DFT results

| crystal | functional | remark | result |
|---|---|---|---|
| Lu2Ti2O7(100) [Fd-3m] with a MgPd(100) [Pm-3m] overlayer | r2SCAN+rVV10 | this method failed a lab check: work of separation | work of separation (WoS) 1.41 J/m² |
| MnAs(10-10) [P63/mmc] with a Mo3Te4(11-20) [R-3] overlayer | r2SCAN+rVV10 | - | work of separation (WoS) 0.467 J/m²; closest atomic contact across the interface 2.79 Å; ΔΦ (Mo3Te4 relative to MnAs) 0.192 eV |
| Y2SiO5(10-1) [C2/c] with a Ge(111) [Fd-3m] overlayer | r2SCAN+rVV10 | - | work of separation (WoS) 1.05 J/m²; closest atomic contact across the interface 1.89 Å; interface dipole 1.12 eV |
| ScPtSb(110) [F-43m] with a VN(100) [Fm-3m] overlayer, fit 2 | r2SCAN+rVV10 | this method failed a lab check: work of separation | work of separation (WoS) 1.38 J/m² |
| SiB3(100) [Imma] with an AuI(001) [P42/ncm] overlayer | r2SCAN+rVV10 | - | work of separation (WoS) 1.94 J/m²; closest atomic contact across the interface 2.16 Å; interface dipole 0.25 eV |
| Co(111) [Fm-3m] with a LaS(100) [Fm-3m] overlayer | r2SCAN+rVV10 | - | work of separation (WoS) 2.06 J/m²; closest atomic contact across the interface 2.59 Å; ΔΦ (LaS relative to Co) -3.16 eV |
| R-3m BaTiF6(01-12) on R-3c GaF3(10-14) | r2SCAN+rVV10 | - | work of separation (WoS) 0.85 J/m²; closest atomic contact across the interface 1.91 Å; interface dipole -2.10 eV |
| BPO4(100) [I-4] with a Ti5Si4(001) [P41212] overlayer | r2SCAN+rVV10 | this method failed a lab check: work of separation | work of separation (WoS) 1.17 J/m² |
| CsICl2(01-12) [R-3m] with a GaP(110) [F-43m] overlayer | r2SCAN+rVV10 | - | work of separation (WoS) 0.61 J/m²; closest atomic contact across the interface 2.19 Å; interface dipole -0.38 eV |
| W(110) [Im-3m] with a TaN(10-11) [P-62m] overlayer, fit 2 | r2SCAN+rVV10 | - | work of separation (WoS) 4.21 J/m²; closest atomic contact across the interface 1.96 Å; ΔΦ (TaN relative to W) -0.887 eV |
| TlInSe2(110) [I4/mcm] with a La2O3(0001) [P-3m1] overlayer | r2SCAN+rVV10 | - | work of separation (WoS) 0.317 J/m²; closest atomic contact across the interface 3.12 Å; interface dipole 0.120 eV |
| HfN(100) [Fm-3m] with a Sr(10-10) [P63/mmc] overlayer | r2SCAN+rVV10 | - | work of separation (WoS) 0.920 J/m²; closest atomic contact across the interface 2.80 Å; ΔΦ (Sr relative to HfN) 0.426 eV |
| Nb3Au(111) [Pm-3n] with a TaO2(100) [P42/mnm] overlayer | r2SCAN+rVV10 | - | work of separation (WoS) 2.38 J/m²; closest atomic contact across the interface 2.00 Å; ΔΦ (TaO2 relative to Nb3Au) 0.75 eV |
| P4132 Ta3Al2C(100) on P4/mbm Mo3B2(100) | r2SCAN+rVV10 | - | work of separation (WoS) 5.39 J/m²; closest atomic contact across the interface 1.55 Å; ΔΦ (Ta3Al2C relative to Mo3B2) 0.30 eV |
| P42/mnm TaO2(100) on Pm-3m SmRh(111) | r2SCAN+rVV10 | - | work of separation (WoS) 2.17 J/m²; closest atomic contact across the interface 2.16 Å; ΔΦ (TaO2 relative to SmRh) 0.84 eV |
| CuGaSe2(101) [I-42d] with a SiSe2(010) [Ibam] overlayer | r2SCAN+rVV10 | - | work of separation (WoS) 0.320 J/m²; closest atomic contact across the interface 2.47 Å; interface dipole -0.799 eV |
| CaZn2P2(0001) [P-3m1] with a TaN(10-10) [P-6m2] overlayer | r2SCAN+rVV10 | this method failed a lab check: work of separation | work of separation (WoS) 0.70 J/m² |
| Pt2Si3(0001) [P63/mmc] with a Ti3Al(0001) [P63/mmc] overlayer | r2SCAN+rVV10 | - | work of separation (WoS) 3.54 J/m²; closest atomic contact across the interface 2.38 Å; ΔΦ (Ti3Al relative to Pt2Si3) -0.0898 eV |
| AlP(100) [F-43m] with a NaCl(100) [Fm-3m] overlayer | r2SCAN+rVV10 | - | work of separation (WoS) 0.541 J/m²; closest atomic contact across the interface 2.77 Å; interface dipole -2.42 eV |
| ZrSiO4(100) [I41/amd] with a CdSnAs2(101) [I-42d] overlayer | r2SCAN+rVV10 | - | work of separation (WoS) 0.551 J/m²; closest atomic contact across the interface 2.37 Å; interface dipole 0.115 eV |
| CaSnO3(0001) [R-3] with a SrMg2Bi2(0001) [P-3m1] overlayer | r2SCAN+rVV10 | - | work of separation (WoS) 1.07 J/m²; closest atomic contact across the interface 2.01 Å |
| CaI2(0001) [P-3m1] with a KCuO2(010) [Cmcm] overlayer | r2SCAN+rVV10 | - | work of separation (WoS) 0.137 J/m²; closest atomic contact across the interface 3.48 Å; interface dipole -0.253 eV |
| Pm-3m SrTl(111) on P-3m1 Ge2As2Te5(0001) | r2SCAN+rVV10 | this method failed a lab check: work of separation | work of separation (WoS) 1.48 J/m² |
| W(100) [Pm-3n] with a Nb3Sn(100) [Pm-3n] overlayer | r2SCAN+rVV10 | - | work of separation (WoS) 6.56 J/m²; closest atomic contact across the interface 2.53 Å; ΔΦ (Nb3Sn relative to W) -1.57 eV |